DFT results

Calculations on Sn4AsSe7 (Cm) with r2SCAN+rVV10 yield a calculated 1L band gap of 0.00 eV.

With r2SCAN and r2SCAN+rVV10, we obtain for Al2Se2S (Imm2) (remark: signs depend on the cell's orientation) an electro-optical coefficient r51 of 2.30 pm/V, an electro-optical coefficient r23 of -1.56 pm/V, an electro-optical coefficient r42 of -1.50 pm/V, an electro-optical coefficient r13 of 1.05 pm/V and an electro-optical coefficient r33 of 0.30 pm/V.

Calculations on MoZn2MgN4 (I-42m) with r2SCAN yield an EFG tensor eigenvalue Vzz for N of -1.70 ×10²¹ V/m², a N-site field-gradient asymmetry parameter of 0.79, a N NQCC (absolute value) of 0.838 MHz and a highest N NQR frequency of 0.794 MHz.

Calculations on WZrGe (Pnma) with r2SCAN yield a formation energy from the elements of -0.53 eV/atom.

With r2SCAN with HSE06 band edges, we obtain for a substitutional F impurity at the O site (F(O)) in ordered Zr0.75Ti0.25O2 (I-42m) (Wyckoff position 8i (0.21, 0.21, 0.16), at the chemical potential limit that most favours the defect) (remark: further charges may be stable) a formation energy at the VBM for charge state +1 of -3.53 eV and a formation energy at the VBM for charge state 0 of 0.62 eV.

Calculations on the CdSbP (100) surface (C2) (6.6 Å thin film) with HISS yield a calculated energy gap of 0.52 eV.

Calculations on La2SiO5 (C2/c) with r2SCAN yield a calculated energy gap of 5.13 eV. Measurements on La2SiO5 (P21/c) find an optical gap of 4.94 eV (undoped, indirect-allowed Tauc plot, diffuse reflectance).

With r2SCAN, we obtain for the IrMg4Ca (101) surface (Pmma) a surface energy γ of 0.75 J m⁻².

Calculations on GdSi2 on Si(001), with segregated As with r2SCAN yield a specific interface energy γi of 0.54 J m⁻².

Calculations on CuFrO2 (Cmcm) with HSE06 yield a unit cell dimension a of 5.586 angstrom, a lattice parameter b of 12.24 angstrom, a lattice parameter c of 5.414 angstrom, a ρ of 5.717 g/cc, a mean nearest-neighbour distance of 2.113 angstrom and a shortest interatomic contact of 1.813 angstrom.

Calculations on Tl2BeCl4 (P21/m) with r2SCAN+rVV10 yield a Bader partial charge averaged over Tl sites of 0.77 e, a Bader partial charge averaged over Be sites of 1.72 e and a Bader partial charge averaged over Cl sites of -0.82 e.

With r2SCAN with HSE06 band edges, we obtain for a Sr vacancy (V(Sr)) in SrZr4P6O24 (R-3) (in the growth limit that most favours this defect) (remark: further charges may be stable) a formation energy at the VBM for charge state -1 of 3.93 eV and a formation energy at the VBM for charge state -2 of 5.79 eV.

With r2SCAN, we obtain for SnIr2BaSb (P21/m) a formation energy from the elements of -0.52 eV/atom.

Calculations on In2Au9La3 (Immm) with r2SCAN yield a C11 of 138 GPa, a C12 of 108 GPa, a C13 of 69.3 GPa, a C22 of 125 GPa, a C23 of 82.6 GPa and a C33 of 124 GPa.

Calculations on an a-Mg0.6Ti0.4O1.4/4H-SiC stack with r2SCAN (remark: a learned potential made the glass) yield a density of the dielectric of 3.265 g/cc and an insulator's high-frequency relative permittivity ε∞ of 3.624.

With r2SCAN shifted to the HSE06 gap + spin-orbit coupling, we obtain for IrKRb2F6 (Fm-3m) a lowest photon energy with direct absorption coefficient α_dir ≥ 10 μm⁻¹ of 9.23 eV, a direct contribution to the absorption coefficient at 589 nm of 0.00 per μm and a maximum theoretical PV efficiency for a 0.5-micrometer-thick absorber (direct absorption only) of 0.0 %.

Calculations on Ca3ScAl8 (R3m) with r2SCAN yield a modulus of elasticity in shear of 51.2 GPa, a modulus of elasticity in tension of 123 GPa, a Poisson ratio of 0.20, a ρ of 2.60 g/cc, a bulk modulus B of 68.0 GPa and a universal anisotropy index (5G_V/GR + KV/KR − 6) of 0.00.

With LDA, we obtain for a sheet of CuTeSeCl (P21/c) (2 layers) a calculated energy gap of 0.97 eV.

With r2SCAN, we obtain for Au3Pd4Ta (C2/m) a calculated energy gap of 0.00 eV.

Calculations on BiSrCsBr6 (P312) with LDA (remark: doubtful: it relaxed to a cell whose proportions differ from the given one's by over 8%) yield a formation energy from the elements of -1.73 eV/atom.

Calculations on PtNi2Ti (P4/mmm) (+3% equibiaxial strain in (001), other strain components zero) with N12 yield an average Fermi velocity of 1.569 10⁵ m/s, a strain-induced change in total energy of 29.91 meV per atom and an average in-plane stress (tensile positive) of 12.48 GPa.

With r2SCAN, we obtain for La4IrPd2 (C2/m) a C11 of 82.0 GPa, a C12 of 55.3 GPa, a C13 of 33.9 GPa, a C22 of 81.6 GPa, a C23 of 56.5 GPa and a C33 of 63.8 GPa.

Calculations on La3NbO4Se2F2 (Pnma) with r2SCAN yield a volume of 17.2 Å³ per atom.

With HSE06 + spin-orbit coupling, we obtain for n-type conduction in Rh3ScC (Pm-3m) a thermoelectric power (TEP) at 300 K with doping of 1e+18 per cubic centimetre of -4 uV/K, a thermoelectric power (TEP) at 300 K with doping of 1e+19 per cubic centimetre of -9 uV/K, a thermoelectric power (TEP) at 300 K with doping of 1e+20 per cubic centimetre of -48 uV/K and a thermoelectric power (TEP) at 300 K with doping of 1e+21 per cubic centimetre of -38 uV/K.